Calculated properties

[PBEsol] KTlSSe (I212121): min. optical phonon freq. at Γ (imag. as negative) = 44.74 cm^-1
[PET-OMat-S (machine-learned potential)] monoclinic hafnium titanium rhodium arsenide Hf3TiRh4As4 (Pm): enthalpy of formation = -0.9 eV/atom
[r2SCAN] orthorhombic scandium zirconium phosphide Sc4ZrP5 (Immm): V_zz(Zr) = -1.31 ×10²¹ V/m², electric field gradient asymmetry η at the zirconium nucleus = 0.21, magnitude of e²qQ/h at the Zr site = 5.57 MHz, frequency of the uppermost Zr NQR line = 1.66 MHz
[r2SCAN+rVV10] Ge2TeS2 (Cc): electron effective mass along a direction 9° from [001] = 0.50 m₀, effective mass of electrons along the crystallographic b axis = 1.8 m₀, conduction-band effective mass 9° off the bc-plane normal = 2.4 m₀
[r2SCAN] Sc6CuSb2 (P-62m): shear modulus G = 43.7 GPa, Young's modulus = 110 GPa, Poisson's ratio (μ) = 0.26, volumetric mass density = 4.76 g cm⁻³, bulk modulus = 74.4 GPa, universal anisotropy factor A_U = 0.39
[r2SCAN+rVV10] C20H14BN (P21): effective mass of electrons along the crystallographic b axis = 6.6 m₀, m_e* (2° from [100]) = 6.7 m₀
[r2SCAN+U] (11-2)-oriented triclinic sodium cobalt oxide Na3CoO3 surface (P-1), Na termination above O, from the bulk band edges: surface ionization potential = 3.9 eV
[r2SCAN] La6Ag2In (Immm): density of states at the Fermi level = 1.24 per eV per atom
[r2SCAN] trigonal rubidium iridium cadmium hydride RbIrCdH6 (P312): elastic constant C11 = 80.7 GPa, elastic constant C12 = 43.1 GPa, elastic constant C13 = 12.7 GPa, elastic constant C33 = 41.4 GPa, elastic constant C44 = 2.9 GPa, elastic constant C15 = 1.8 GPa
[r2SCAN] (102)-oriented α-BaZn2As2 surface: surface energy = 0.7 J/m²
[HSE06] trigonal barium tetragermanate (BaGe4O9) (P321): calculated band gap = 5.2 eV
[r2SCAN, with independent particles] tetragonal bilayer strontium ruthenate: extinction coefficient k of the film at 248 nm = 0.55, refractive index n of the film at 248 nm = 2.14
[r2SCAN+U] trigonal barium strontium iron oxide Ba3SrFe2O9 (P-3m1): antiferromagnetic-to-paramagnetic transition temperature = 42 K, T_MF = 92 K, paramagnetic Curie–Weiss temperature = 73 K, magnon bandwidth = 40 meV, spin-wave velocity v_sw (maximum) = 1.8 km/s, minimum spin-wave velocity = 1.2 km/s
[r2SCAN] tetragonal TiCoPdSn intermetallic (I-4m2): resistivity–mean free path product along the worst axis = 37.0 ×10⁻¹⁶ Ω m², transport spin polarisation = 33 %
[r2SCAN] hexagonal HfNb6Sn6 intermetallic (P6/mmm): plasma frequency ω_p = 2.82 eV, √⟨v_F²⟩ = 3.91 ×10⁵ m/s, resistivity–mean free path product (ρλ) = 26.3 ×10⁻¹⁶ Ω m², lowest Drude plasma frequency = 2.70 eV, highest plasma frequency ω_p in any direction = 2.88 eV, resistivity–mean free path product along the best axis = 25.6 ×10⁻¹⁶ Ω m²
[PET-OMat-S (machine-learned potential)] triclinic Cu2HgBrCl2I (P1) (remark: without LO-TO splitting): highest optical phonon frequency at Γ = 220 cm^-1
[r2SCAN] tetragonal yttrium germanide YGe3 (I4/mmm), constrained to the YSi3 lattice: compression modulus = 131 GPa
[PET-MAD-S 1.6 (machine-learned potential)] rhombohedral GeSi8C (R3m): volume per atom = 18 Å³/atom
[r2SCAN] monoclinic TlY(SeO4)2 (C2/m): ΔE_hull = 0.0 meV per atom, atomisation energy per atom = 4.33 eV/atom, volumetric mass density = 4.41 g cm⁻³, formation energy with SOC = -1.475 eV/atom
[r2SCAN+rVV10] C10H11NO2 (P-1): calculated band gap = 2.7 eV
[HSE06] HgPbSe (P3m1): calculated band gap = 0.0 eV
[r2SCAN+rVV10] rhombohedral terbium cobalt iodide Tb7CoI12 (R-3) (remark: 4f levels left out): ΔE_hull = 0.0 meV per atom, volumetric mass density = 6.15 g cm⁻³, formation energy with SOC = -1.400 eV/atom
[r2SCAN] cubic YMgCuAg intermetallic (F-43m): Im ε_inter at ħω = 3 eV = 9.1, Im ε_inter at ħω = 5 eV = 5.8
[r2SCAN] ZnBe3Te4 (P-43m): volume per atom = 24 Å³/atom